First-principles data

r2SCAN with spin–orbit coupling gives valence-band holes in LiCa$_2$C$_3$H [P4/mbm, tetragonal] a maximum power factor per unit relaxation time (PF/τ) for Seebeck magnitudes ≥ 100 μV/K at 300 K of 3.5 ×10¹⁰ W/(m K² s) and a maximum power factor per unit relaxation time (PF/τ) for Seebeck magnitudes ≥ 100 μV/K at 600 K of 9.9 ×10¹⁰ W/(m K² s).
r2SCAN with spin–orbit coupling predicts that valence-band holes in Ag$_2$CuAsS$_4$ [I-4, tetragonal] (remark: The undoped crystal's own electrons and holes change the coefficient by 10 μV/K or more up to 10¹⁸ per cm³ at 600 K and up to 10¹⁹ at 900 K, and the second set's often at heavier doping and lower temperature too. Those values, of which some even have their sign reversed, hang on the gap, and on giving electrons and holes the same relaxation time. r2SCAN usually makes a gap too narrow. HSE06 gives these bands a gap of 1.34 eV) has a maximum S²σ/τ at 300 K of 25 ×10¹⁰ W/(m K² s), a maximum S²σ/τ at 600 K of 55 ×10¹⁰ W/(m K² s) and a maximum S²σ/τ at 900 K of 67 ×10¹⁰ W/(m K² s).
HSE06 with spin–orbit coupling predicts that valence-band holes in Li$_2$Sb [P-62c, hexagonal] has a maximum S²σ/τ at 300 K of 1.6 ×10¹⁰ W/(m K² s), a maximum S²σ/τ at 600 K of 2.1 ×10¹⁰ W/(m K² s) and a maximum S²σ/τ at 900 K of 2.4 ×10¹⁰ W/(m K² s).
r2SCAN with spin–orbit coupling predicts that CB electrons in SrSc$_2$O$_4$ [Pnma, orthorhombic] has a maximum S²σ/τ at 300 K of 4.6 ×10¹⁰ W/(m K² s), a maximum S²σ/τ at 600 K of 13 ×10¹⁰ W/(m K² s) and a maximum S²σ/τ at 900 K of 22 ×10¹⁰ W/(m K² s).